Computed values

At the PET-OMAD-S (machine-learned potential) level, Lu2SbTe (P4/mmm) shows a volume of the unit cell (4 atoms) of 110.2 Å³ and a volume per atom of 27.55 Å³.

At the r²SCAN+U level, Sr5FeMo4O15 (#1) shows a volume of the unit cell (Z = 1) of 317.2 Å³.

According to DFT (r2SCAN), LaKO2 (#194) has a volume of the unit cell of 177.5 Å³ and a number of formula units Z of 2.

According to TPSS, ScPS4 (I-4) has a volume of the unit cell of 290.4 Å³ and a number of atoms in the cell of 12.

At the DFT (PBEsol) level, MgLaAgSn2 (#119) shows a volume of the unit cell of 246.6 Å³ and a number of atoms in the cell of 10.

At the DFT (PBEsol) level, Ag6SiSb (#25) shows a volume of the unit cell of 139.1 Å³ and a number of formula units Z of 1.

According to vdW-DF3-opt1, AgScSnO4 (#82) has a volume of the unit cell of 244.5 Å³ and a number of atoms in the cell of 14.

According to DFT (PBE), perovskite YVO3 (#62) has a volume of the unit cell (20 atoms) of 226.6 Å³.

At the DFT (PBEsol) level, ordered CaTe0.75S0.25 (#221) shows a volume of the unit cell (8 atoms) of 234.0 Å³.

According to DFT (r2SCAN), UPd5Al2 (#139) has a volume of the unit cell of 257.8 Å³, a number of formula units Z of 2 and a volume per atom of 16.11 Å³.

According to DFT (r2SCAN), Ba5Nb4O15 (P-3m1) has a volume of the unit cell (Z = 1) of 345.8 Å³ and a volume per atom of 14.41 Å³.

At the DFT (r2SCAN) level, LiNi3 (Imm2) shows a volume of the unit cell (8 atoms) of 84.32 Å³.